[r²SCAN] Ta2VC2 in C2/m: N(EF) including spin-orbit coupling = 0.39 per eV per atom, cohesive energy including spin-orbit coupling = 7.62 eV per atom
[r²SCAN] Ag2Zn3Ga3 in C2/m: real part ε1 of the complex permittivity for 633 nm light = -16, imaginary permittivity ε″ at 633 nm = 33
[r2SCAN with HSE06 band edges] LaY7O12 in C2/c, Y self-interstitial (remark: further charges may be stable): no. of unpaired electrons for defect charge +3 = 0.00, no. of unpaired electrons for defect charge +2 = 1, no. of unpaired electrons for defect charge +1 = 2, no. of unpaired electrons for defect charge -1 = 2, no. of unpaired electrons for defect charge -2 = 1, no. of unpaired electrons for defect charge -3 = 2
[r²SCAN] LaAu4Al in Cmmm: B0 = 116 GPa